Computed values

When Ba3 Cl2 O5 Y2 (#139) is calculated with r2SCAN meta-GGA, the G-modulus is 34.7 GPa, the Young's modulus of elasticity is 89.6 GPa, the Poisson's ratio is 0.29, the density is 5.05 g cm⁻³, the K is 69.5 GPa and the universal anisotropy factor A<sub>U</sub> is 0.70.

We ran r2SCAN meta-GGA on As1 Ga2 Hf6 (#189) and found that its G-modulus is 77.1 GPa, its Young's modulus of elasticity is 194 GPa, its Poisson's ratio is 0.26, its density is 12.1 g cm⁻³, its K is 135 GPa and its universal anisotropy factor A<sub>U</sub> is 0.39.

We ran r2SCAN meta-GGA on Ba1 Cl1 O2 Sb1 (#63) and found that its G-modulus is 23 GPa and its Young's modulus of elasticity is 60 GPa.

We ran r2SCAN meta-GGA on MgHgS2 (R3m) and found that its G-modulus is 17.3 GPa, its Young's modulus of elasticity is 47.2 GPa, its Poisson's ratio is 0.37, its density is 4.94 g cm⁻³, its K is 58.7 GPa and its universal anisotropy factor A<sub>U</sub> is 1.3.

When MgBeS2 (I-42d) is calculated with r2SCAN+rVV10, the G-modulus is 36 GPa and the Young's modulus of elasticity is 92 GPa.

We ran r2SCAN+rVV10 on In2 Se2 Te2 Zn1 (#5) and found that its G-modulus is 18.1 GPa, its Young's modulus of elasticity is 46.3 GPa, its Poisson's ratio is 0.28, its density is 5.56 g cm⁻³, its K is 34.0 GPa and its universal anisotropy factor A<sub>U</sub> is 1.1.

When Ag1 Au9 In2 (#123) is calculated with r2SCAN meta-GGA, the G-modulus is 14.7 GPa, the Young's modulus of elasticity is 42.6 GPa, the Poisson's ratio is 0.45, the density is 16.2 g cm⁻³, the K is 132 GPa and the universal anisotropy factor A<sub>U</sub> is 0.69.

We ran r2SCAN+rVV10 on C<sub>4</sub>H<sub>8</sub>N<sub>2</sub>OS (#14) and found that its G-modulus is 4.1 GPa, its Young's modulus of elasticity is 11.2 GPa, its Poisson's ratio is 0.36, its density is 1.45 g cm⁻³, its K is 13.0 GPa and its universal anisotropy factor A<sub>U</sub> is 12.

We ran r2SCAN meta-GGA on La3GaOS5 (Pnma) and found that its G-modulus is 41 GPa and its Young's modulus of elasticity is 105 GPa.

We ran r2SCAN meta-GGA on Ga2 Mn1 Ni1 Rh4 (#123) and found that its G-modulus is 101 GPa, its Young's modulus of elasticity is 261 GPa, its Poisson's ratio is 0.29, its density is 10.3 g cm⁻³, its K is 211 GPa and its universal anisotropy factor A<sub>U</sub> is 0.31.

When Sb1 Ti2 Zr1 (#63) is calculated with r2SCAN meta-GGA, the G-modulus is 42 GPa and the Young's modulus of elasticity is 112 GPa.

When B1 CaTe is calculated with r2SCAN meta-GGA, the G-modulus is 26 GPa and the Young's modulus of elasticity is 65 GPa.